We ran r2SCAN on the 193Ir Mössbauer effect in Rb3Rh2IrSe6 (space group C2/m) and found that its Ir IS vs. Ir metal is -1.07 mm/s.